Calculated properties

FeCoCd [P3m1] by PET-OMat-S (machine-learned potential) => formation energy 0.4 eV/atom
SnHgNa<sub>2</sub>S<sub>4</sub> [I-4, No. 82] by DFT-HSE06 => calculated least direct gap 2.59 eV
UP2Se6 [P4_2/m] by r2SCAN+rVV10 => site moments (U) 2.02 μB
IrPdBa<sub>2</sub>O<sub>6</sub> [I4/m, No. 87], 193Ir Mössbauer spectrum by DFT-r2SCAN => isomer shift against Ir metal (Ir) 0.55 mm/s
cubic RuAl(100) covered by rhombohedral Ni<sub>3</sub>C(10-14) by r2SCAN+rVV10 => work of separation 4.85 J/m², shortest distance across 1.97 Å, contact potential 0.26 eV
AuBe5-type ZrNi5 [F-43m], (111) surface, ending in 3 Ni over Zr by DFT-r2SCAN => work function 4.8 eV
gamma′-AlCu<sub>3</sub> by DFT-r2SCAN => elastic constant (C44) 37.9 GPa, elastic constant (C55) 60.2 GPa, elastic constant (C66) 54.2 GPa
P42/nmc HfO2(100) on Ia-3 In2O3(110) by r2SCAN+rVV10 with HSE06 band edges => valence offset (film less substrate) 0.0838 eV, conduction offset (film less substrate) 3.79 eV
pseudo-hollandite Cr<sub>5</sub>TlS<sub>8</sub> by DFT-r2SCAN => band centre from the valence band top (filled shells, S 3p) -3.16 eV
La3Pt3Al8 [C2/m] by DFT-r2SCAN => volume 20 Å³/atom
Rb3OsH7 [Fmm2] by r2SCAN + SOC => r2SCAN gap with the coupling 2.91 eV
Sc6MnP2 [P-62m] by DFT-r2SCAN => log moment slope with log volume 1.07, hydrostatic bulk modulus 77.4 GPa
Pt<sub>3</sub>Co<sub>3</sub>Mo<sub>2</sub>CrTa<sub>3</sub> [P-1, No. 2] by DFT-r2SCAN (remark: doubtful) => density of states within about 0.4 eV of the Fermi level 0.747 states/eV per atom, spin polarisation near the Fermi level 0.85 %, shear modulus (Hill average) 96.57 GPa, Young's modulus (Hill average) 250.7 GPa, highest zone-centre vibration of the computed cell 256.6 cm⁻¹, largest spin moment on one atom 2.892 μB
amorphous Al<sub>2</sub>O<sub>3</sub> with a largely disordered Zr<sub>3</sub>Rh metal gate by r2SCAN with HSE06 band edges (remark: a learned potential made the glass; doubtful) => hole barrier 4.655 eV
SnAuLa<sub>3</sub>Se<sub>7</sub> [P6<sub>3</sub>, No. 173], 119Sn Mössbauer spectrum by r2SCAN+rVV10 => isomer shift against CaSnO3 or SnO2 (Sn) 1.60 mm/s, quadrupole splitting (Sn) 0.23 mm/s, field gradient Vzz (Sn) -2.82 ×10²¹ V/m², field gradient's asymmetry (Sn) 0.00
AgInLa<sub>4</sub>S<sub>8</sub> [F-43m, No. 216] by DFT-HSE06 => mean electron effective mass 0.30 m_e
MgCu<sub>2</sub>SiTe<sub>4</sub> [I-42m, No. 121], Li<sub>Mg</sub>, in the growth that favours it most by r2SCAN+rVV10 with HSE06 band edges => formation energy with Fermi level at valence band top (charge 0) 0.53 eV, formation energy with Fermi level at valence band top (charge -1) 0.60 eV
Sr2RhTiO6 [C2/m] by DFT-r2SCAN => mean spins with what they induce (Rh) 0.99 μB
NbZrO<sub>4</sub> [Pmmm, No. 47] by DFT-PBEsol => density of states within about 0.4 eV of the Fermi level 0.443 states/eV per atom
KPuO<sub>5</sub>P [C2/c, No. 15] by r2SCAN+U => energy above hull 25 meV/atom, density 5.33 g/cm³
Sc<sub>3</sub>YO<sub>6</sub> [R-3, No. 148] by WC => calculated band gap 4.1 eV
C3O6N8 [P21212] by r2SCAN+D4 => bulk modulus 12 GPa
Mo<sub>2</sub>AlCuN<sub>4</sub> [R-3m, No. 166] by DFT-r2SCAN => volume 10 Å³/atom
Ag2BaSnSe4 (001)/Si2CN4 (100) interface by r2SCAN+rVV10 => work of separation 0.54 J/m², shortest distance across 2.18 Å, interface dipole -0.33 eV